V3Al (P4/mmm) was studied in r2SCAN meta-GGA, where its electrons per atom (filled shells, V 3d) equals 3.9, its band centre from the Fermi level (filled shells, V 3d) equals -1.58 eV, its electrons per atom (filled shells, Al 3p) equals 2.6 and its band centre from the Fermi level (filled shells, Al 3p) equals -2.77 eV.
LiNdSn2 (Cmcm) was studied in r2SCAN meta-GGA, where its electrons per atom (filled shells, Nd 5d) equals 2.2, its band centre from the Fermi level (filled shells, Nd 5d) equals -2.21 eV, its electrons per atom (filled shells, Sn 5s) equals 1.4, its band centre from the Fermi level (filled shells, Sn 5s) equals -7.85 eV, its electrons per atom (filled shells, Sn 5p) equals 3.0 and its band centre from the Fermi level (filled shells, Sn 5p) equals -2.80 eV.
Within r2SCAN meta-GGA, TiPd4Cu5 (P-1) is found to have an electrons per atom (filled shells, Ti 3d) of 2.7, a band centre from the Fermi level (filled shells, Ti 3d) of -2.82 eV, an electrons per atom (filled shells, Pd 4d) of 9.4, a band centre from the Fermi level (filled shells, Pd 4d) of -3.36 eV, an electrons per atom (filled shells, Cu 3d) of 9.8 and a band centre from the Fermi level (filled shells, Cu 3d) of -2.69 eV.
Sr2CuIn3 (Cm) was studied in r2SCAN meta-GGA, where its electrons per atom (filled shells, Cu 3d) equals 9.8, its band centre from the Fermi level (filled shells, Cu 3d) equals -2.69 eV, its electrons per atom (filled shells, In 5s) equals 1.3, its band centre from the Fermi level (filled shells, In 5s) equals -5.45 eV, its electrons per atom (filled shells, In 5p) equals 2.6 and its band centre from the Fermi level (filled shells, In 5p) equals -2.02 eV.
Within r2SCAN meta-GGA, TlBa2AcF8 (I-4m2) is found to have an electrons per atom (filled shells, Ac 6d) of 0.9, a band centre from the valence band top (filled shells, Ac 6d) of -3.16 eV, an electrons per atom (filled shells, Ac 5f) of 0.4, a band centre from the valence band top (filled shells, Ac 5f) of -2.64 eV, an electrons per atom (filled shells, F 2p) of 5.7 and a band centre from the valence band top (filled shells, F 2p) of -2.48 eV.
MnVWO6 (P-1) was studied in r²SCAN+U, where its electrons per atom (filled shells, Mn 3d) equals 5.1, its band centre from the valence band top (filled shells, Mn 3d) equals -2.65 eV, its electrons per atom (filled shells, V 3d) equals 2.9, its band centre from the valence band top (filled shells, V 3d) equals -3.61 eV, its electrons per atom (filled shells, W 5d) equals 3.0 and its band centre from the valence band top (filled shells, W 5d) equals -5.77 eV.
Within r2SCAN meta-GGA, CoGe2 (Pnnm) is found to have an electrons per atom (filled shells, Co 3d) of 7.9, a band centre from the Fermi level (filled shells, Co 3d) of -2.35 eV, an electrons per atom (filled shells, Ge 4s) of 1.5, a band centre from the Fermi level (filled shells, Ge 4s) of -8.60 eV, an electrons per atom (filled shells, Ge 4p) of 2.6 and a band centre from the Fermi level (filled shells, Ge 4p) of -3.88 eV.
C7H10I2N2OSe (P-1) was studied in r²SCAN+rVV10, where its electrons per atom (filled shells, N 2p) equals 3.3, its band centre from the valence band top (filled shells, N 2p) equals -6.85 eV, its electrons per atom (filled shells, Se 4p) equals 4.0, its band centre from the valence band top (filled shells, Se 4p) equals -2.12 eV, its electrons per atom (filled shells, I 5p) equals 5.1 and its band centre from the valence band top (filled shells, I 5p) equals -1.33 eV.
Ti4GaAlO2 (P-6m2) was studied in r2SCAN meta-GGA, where its electrons per atom (filled shells, Ti 3d) equals 2.8, its band centre from the Fermi level (filled shells, Ti 3d) equals -1.88 eV, its electrons per atom (filled shells, Ga 4s) equals 1.1, its band centre from the Fermi level (filled shells, Ga 4s) equals -6.32 eV, its electrons per atom (filled shells, Ga 4p) equals 2.3 and its band centre from the Fermi level (filled shells, Ga 4p) equals -3.17 eV.
Ti5IrZn2 (I4/mmm) was studied in r2SCAN meta-GGA, where its electrons per atom (filled shells, Ti 3d) equals 3.0, its band centre from the Fermi level (filled shells, Ti 3d) equals -1.59 eV, its electrons per atom (filled shells, Ir 5d) equals 7.9, its band centre from the Fermi level (filled shells, Ir 5d) equals -3.59 eV, its electrons per atom (filled shells, Zn 3d) equals 9.9 and its band centre from the Fermi level (filled shells, Zn 3d) equals -7.23 eV.
Rb5PtO2Se (P4/mmm) was studied in r²SCAN+rVV10, where its electrons per atom (filled shells, Se 4p) equals 5.3 and its band centre from the valence band top (filled shells, Se 4p) equals -1.92 eV.
Fr2LiCmI6 (Fm-3m) was studied in r²SCAN+rVV10, where its electrons per atom (filled shells, Cm 6d) equals 1.9, its electrons per atom (filled shells, Cm 5f) equals 7.2, its band centre from the valence band top (filled shells, Cm 5f) equals -2.51 eV, its electrons per atom (filled shells, I 5p) equals 5.5 and its band centre from the valence band top (filled shells, I 5p) equals -1.24 eV.